Simulation summary

With r2SCAN+U, we obtain for Mn2O3(OH) (space group Pmn2_1, #31) a ρ of 4.45 g/cc, a formation energy ΔE_cp relative to the most competing phases of 36 meV per atom and a total density of states (TDOS) at E_F of 0.26 per eV per atom. Calculations on SrMg2As2 (space group P-3m1, #164) with PET-OMAD-S (machine-learned potential) yield a cell volume per atom of 25 Å3/atom. With GGA-PBE, we obtain for CaTa2B6 (space group P6/mmm, #191) an elastic shear modulus of 225.8 GPa and a tensile modulus of 516 GPa. With r2SCAN+rVV10, we obtain for R-Nb2O5 (space group C2/m, #12) a frequency of the lowest-lying optical mode of 124 cm⁻¹ and a highest optical phonon frequency for q → 0 including the nonanalytic term of 995 cm⁻¹. With r2SCAN+rVV10, we obtain for scheelite-type SrZnF4 a ρ of 4.49 g/cc, a formation energy ΔE_cp relative to the most competing phases of 22 meV per atom and a cohesive energy of 4.63 eV atom⁻¹. Calculations on MoO2 (space group Fm-3m, #225) with HSE yield a calculated bandgap energy of 2.6 eV. Calculations on HfSi2 (space group I4/mmm, #139) with MACE-MPA-0 (machine-learned potential) yield an energy per atom referenced to the Cmcm structure of 263.9 meV per atom. Calculations on Mg4Ag3AuSb4 (space group P-43m, #215) with PET-OMAD-S (machine-learned potential) yield a bulk modulus K of 64 GPa.